DFT results

According to r²SCAN, Ti2Ru3Si (space group Cmmm) has a mean Bader charge (Ti) of 1.47 e, a mean Bader charge (Ru) of -1.10 e and a mean Bader charge (Si) of 0.36 e.

According to r2SCAN+U, Sr2CaMn6O9 (space group Immm) has a calculated band gap of 1.77 eV.

At the HSE level, Sn_Si in a-Hf18.18Si18.18N18.18O45.45 (at.%) (site average) (remark: this method failed its lab check in oxides; a learned potential made the glass; the carrier often lies away from the defect) shows a transition level above valence band (+1/0) of 0.72 eV and a transition level below conduction band (+1/0) of 3.66 eV.

At the PET-OMat-S (machine-learned potential) level, RhPt2Sn (space group P4/mmm) (uniaxial strain ∥ [110]: -2.4%) shows an energy relative to the unstrained cell of 6.547 meV/atom and a uniaxial stress, positive in tension of -5.995 GPa.

At the r2SCAN+U, scaled to measurement level, zinc silicate (space group I-42d) shows an energy of Mn²⁺'s emission from r2SCAN+U of 2.32 eV.

At the r2SCAN + spin-orbit coupling level, holes in the valence band of Bi3W2SbO12 (space group P1) shows a highest power factor over relaxation time (300 K) of 6.2 ×10¹⁰ W/(m K² s), a highest power factor over relaxation time (600 K) of 7.5 ×10¹⁰ W/(m K² s) and a highest power factor over relaxation time (900 K) of 6.5 ×10¹⁰ W/(m K² s).

According to r2SCAN+rVV10 and r2SCAN, MgZnTe2 (space group I-42d) has a largest shear thickness coupling k2 of 0.2 %, a largest clamped film e31f of 0.06 C/m² and a largest harvesting figure of 0.1 GPa.

According to r2SCAN + spin-orbit coupling, holes in the valence band of Sr5OS4 (space group I4) has a Seebeck coefficient at 600 K (doping 1e+18 per cm³) of 684 μV/K, a Seebeck coefficient at 600 K (doping 1e+19 per cm³) of 487 μV/K, a Seebeck coefficient at 600 K (doping 1e+20 per cm³) of 296 μV/K and a Seebeck coefficient at 600 K (doping 1e+21 per cm³) of 140 μV/K.

According to r2SCAN+rVV10, YbIn (110) (Pm-3m)/InSb (110) (F-43m) has a shortest distance across of 2.91 Å and an interface dipole of -0.54 eV.

According to r2SCAN+rVV10, I-phase copper(I) tetrathiomolybdate has a nearest neighbours (Mo–S) of 2.23 Å and a nearest neighbours (Cu–S) of 2.29 Å.

At the r²SCAN level, bismuth oxide (space group Pm) shows a nearest neighbours (Bi–O) of 2.14 Å.

According to r²SCAN, InIr2O6 (space group P21/m) has a hole mass (at 9° from [10−1]) of 2.3 m_e, a hole mass (along b) of 3.9 m_e and a hole mass (at 11° from [101]) of 4.2 m_e.

According to r²SCAN, Eu(OH)At (space group Pnma) has an energy above hull of 0.0 meV/atom, a density of 6.88 g/cm³ and a formation energy with spin-orbit coupling of -1.821 eV/atom.

According to r²SCAN, perovskite-type DyRh3B has a net moment without 4f moments of 0.51 μB per formula unit, a magnetisation without 4f moments of 0.083 T and a spin polarisation at Fermi level percent without 4f moments of 2.

According to r2SCAN+U, nickel stannate (space group R-3) has an elastic constant (C15) of -2.1 GPa.

According to r²SCAN, Y2Ru2CP2 (space group C2/m) has a mean Bader charge (Y) of 1.74 e, a mean Bader charge (Ru) of -0.14 e, a mean Bader charge (C) of -1.26 e and a mean Bader charge (P) of -0.98 e.